Calculated properties

crystal & symmetry & lab value & method & result \\
\hline
intermetallic Sr2Pt3InGa4 & P-4m2 & - & r2SCAN meta-GGA & Fermi-level DOS projected onto Sr 4d orbitals (per eV per Sr atom) 0.47; Fermi-level DOS projected onto Pt 5d orbitals (per eV per Pt atom) 0.30; Fermi-level DOS projected onto In 5s orbitals (per eV per In atom) 0.039; Fermi-level DOS projected onto In 5p orbitals (per eV per In atom) 0.26; Fermi-level DOS projected onto Ga 4s orbitals (per eV per Ga atom) 0.048; Fermi-level DOS projected onto Ga 4p orbitals (per eV per Ga atom) 0.53 \\
yttrium indium tin selenide YIn2SnSe4 & P2/m & - & r2SCAN+rVV10 & Fermi-level DOS projected onto Y 4d orbitals (per eV per Y atom) 0.26; Fermi-level DOS projected onto In 5s orbitals (per eV per In atom) 0.39; Fermi-level DOS projected onto In 5p orbitals (per eV per In atom) 0.036; Fermi-level DOS projected onto Sn 5s orbitals (per eV per Sn atom) 0.10; Fermi-level DOS projected onto Sn 5p orbitals (per eV per Sn atom) 0.26; Fermi-level DOS projected onto Se 4p orbitals (per eV per Se atom) 0.20 \\
yttrium palladium silicide YPd3Si & P4mm & - & r2SCAN meta-GGA & imaginary part of the interband dielectric function at 0.5 eV 38; imaginary part of the interband dielectric function at 0.75 eV 51; imaginary part of the interband dielectric function at 1 eV 38; imaginary part of the interband dielectric function at 1.25 eV 29; imaginary part of the interband dielectric function at 1.5 eV 24; imaginary part of the interband dielectric function at 2 eV 13 \\
MgAuZn2 & I4/mmm & - & BEEF-vdW & density of states within about 0.2 eV of the Fermi energy 0.285 states/eV per atom; average Fermi velocity 9.704 10⁵ m/s \\
intermetallic CaPd7Bi2 & I4/mmm & - & r2SCAN meta-GGA & ⟨q_Bader⟩(Ca) 1.33 e; ⟨q_Bader⟩(Pd) -0.35 e; ⟨q_Bader⟩(Bi) 0.56 e \\
LiNiF4 & P21/c & - & r2SCAN+U & hole eff. mass (11° from c) 1.6 mₑ; hole effective mass along [010] 3.8 mₑ; mh at 11° to the (100) plane normal 5.7 mₑ \\
MnCO3 & Pnma & MnCO3 (calcite, R-3c): ordered moment = 5 μB (for Mn) & HSE06 hybrid DFT & maximum absolute site-projected moment within Mn spheres 4.30 μ_B \\
sodium chromium hafnium sulfide Na2CrHf2S6 & C2/m & - & HSE06 hybrid DFT & computed E_gap 1.41 eV \\
intermetallic YScAgAl & F-43m & - & r2SCAN meta-GGA & imaginary part of the interband dielectric function at 0.5 eV 72; imaginary part of the interband dielectric function at 0.75 eV 25; imaginary part of the interband dielectric function at 1 eV 17; imaginary part of the interband dielectric function at 1.25 eV 21; imaginary part of the interband dielectric function at 1.5 eV 22; imaginary part of the interband dielectric function at 2 eV 14 \\
Hf2SnS2Se4 & P3m1 & - & r2SCAN+D3(BJ) & me* 0.46 mₑ \\
C8H12O4 & P-1 & - & r2SCAN meta-GGA & r2SCAN Eg w/o SOC 4.88 eV \\
AlGa2Se2S2 & P6_3/mmc & - & r2SCAN+rVV10 & density ρ 4.17 g/cc; decomposition energy (negative if stable) 36 meV/atom; E_coh 3.91 eV/atom \\